{"formula": "monoclinic MoTaNb2W4", "sg": "C2/m", "xc": "PBEsol", "minimum optical phonon frequency ω_min at the Γ point (imaginary modes negative) [cm^-1]": 143.8, "electron-phonon coupling constant λ": 0.226, "electron MFP at 300 K [nm]": 19.21}